DFT results

compound; symmetry; method; result
monoclinic Sn2Ta2O7; Cc, monoclinic; r2SCAN meta-GGA; "volume of the conventional unit cell 612.9 Å³; number of atoms in the cell 44; volume per atom 13.93 Å³"
rhombohedral CdPbSSe; R3m, rhombohedral; PET-OMAD-S (machine-learned potential); "volume of the conventional unit cell (hexagonal axes) 286.2 Å³; number of atoms in the cell 12; volume per atom 23.85 Å³"
Zn2Br3I; P-6m2; SevenNet-0 (machine-learned potential); volume of the conventional unit cell (6 atoms) 189.6 Å³
orthorhombic cesium chromate (Cs2CrO4); Pnma, orthorhombic; r2SCAN meta-GGA; "volume of the conventional unit cell (Z = 4) 596.1 Å³; volume per atom 21.29 Å³"
orthorhombic Mo3TeS5; Cmc21, orthorhombic; r2SCAN+rVV10; "volume of the conventional unit cell 700.9 Å³; number of formula units Z 4"
trigonal CaSnSeO6; P312, trigonal; PBEsol+D3; volume of the conventional unit cell (Z = 1) 115.6 Å³
Rb2NaBi; P63/mmc; PET-MAD-S 1.6 (machine-learned potential); "volume of the conventional unit cell (8 atoms) 352.3 Å³; volume per atom 44.04 Å³"
Sr2HfSnO6; P4/mmm; DFT (PBE); volume of the conventional unit cell (Z = 1) 140.4 Å³
monoclinic CaMg5Pd6; P2/m, monoclinic; r2SCAN meta-GGA; "volume of the conventional unit cell (Z = 1) 199.7 Å³; volume per atom 16.64 Å³"
Sr2NdBiO6; P21/c; r2SCAN meta-GGA; "volume of the conventional unit cell (20 atoms) 311.8 Å³; volume per atom 15.59 Å³"
CoNiAl; F-43m; SevenNet-0 (machine-learned potential); "volume of the conventional unit cell (12 atoms) 164.2 Å³; volume per atom 13.69 Å³"
Ti2Se; P63/mmc; DFT (PBEsol); "volume of the conventional unit cell 101.7 Å³; number of atoms in the cell 6"
rhombohedral Hf5Al2C3; R-3m, rhombohedral; r2SCAN meta-GGA; volume of the conventional unit cell (hexagonal axes, 30 atoms) 471.4 Å³
CaCr2Ga9; P6/mmm; DFT (PBE); "volume of the conventional unit cell 208.6 Å³; number of formula units Z 1"
orthorhombic K3AgO2; Ibam, orthorhombic; DFT-LDA; volume of the conventional unit cell (24 atoms) 449.3 Å³
hexagonal Sc3FeGa3Ge2; P-62m, hexagonal; r2SCAN meta-GGA; "volume of the conventional unit cell 152.5 Å³; number of formula units Z 1"